Calculated properties

r²SCAN predicts that YScAl2O6 [Pmn21, No. 31] has a bulk modulus B0 of 219 GPa.

r²SCAN gives YPt7 [Fm-3m] a bulk modulus B0 of 222 GPa.

r²SCAN gives Ba4Au3Ga [Pmm2, No. 25] a bulk modulus B0 of 30 GPa.

vdW-DF2 gives AgCuAl2Se4 [I-4, No. 82] a bulk modulus B0 of 48 GPa.

r²SCAN predicts that Mg2AgAu3 [P4/mmm, No. 123] has a bulk modulus B0 of 102 GPa.

PBEsol predicts that SrCuZn2Sn [Imm2, No. 44] has a bulk modulus B0 of 62 GPa.

r²SCAN+rVV10 predicts that Te3Se [C2/m, No. 12] has a bulk modulus B0 of 51 GPa.

r²SCAN predicts that Mg8Ga2Ge [C2/m, No. 12] has a bulk modulus B0 of 46 GPa.

r²SCAN predicts that Co2Sn13 [P-1] has a bulk modulus B0 of 54 GPa.

PET-OMat-S (machine-learned potential) predicts that LiMgSc8Cu2Zn4 [P2/m, No. 10] has a bulk modulus B0 of 67 GPa.

r²SCAN gives chalcopyrite-type CuPN2 a bulk modulus B0 of 222 GPa.

r²SCAN gives Sc2MoAl3 [R-3m, No. 166] a bulk modulus B0 of 113 GPa.